Crystal, Symmetry, Method, Remark, Result
cubic HoN(100)/tetragonal MnF2(110) heterostructure, -, r²SCAN+rVV10 with HSE06 band edges, 4f levels left out, hole barrier from HoN into MnF2 3.92 eV; electron barrier from MnF2 into HoN -0.0697 eV
HfPdPt6, P4/mmm, r2SCAN meta-GGA, -, ε_1 at 633 nm 4.3; imaginary permittivity ε″ at 633 nm 23